Mg2MoO4 (magnesium molybdenum oxide) (P4_122); r2SCAN+U; unit-cell volume 315.3 Å³; number of atoms in the cell 28; volume per atom 11.26 Å³